First-principles data

| Crystal | Symmetry | Theory | Result |
|---|---|---|---|
| CaLaMo2O6 | Pm | r2SCAN+U | unit cell volume (Z = 2) 255.8 Å³ |
| GeSi5Ta2V | C2 | PET-OMat-S (machine-learned potential) | cell volume (18 atoms) 259.4 Å³ |
| CdHg3Se2STe | Cm | HSE12+SOC | volume of the unit cell 470.4 Å³; number of atoms in the cell 16; volume per atom 29.40 Å³ |
| YTiCoSn | F-43m | r²SCAN | unit cell volume 311.8 Å³; number of atoms in the cell 16 |